When InAlBSb3 (Cm, No. 8) is calculated with SevenNet-l3i5 (machine-learned potential), the volume of the conventional unit cell (12 atoms) is 329.1 Å³ and the volume per atom is 27.42 Å³.